Computed values

Co₂Ru₃ (space group P3̄m1) | LDA (remark: another spin order may be lower) | total magnetic moment per formula unit: 1.71 μB
CsHoTe₂ (space group R3̄m) | r2SCAN+rVV10 (remark: 4f moments left out) | total spin moment: 0.00 μB/formula unit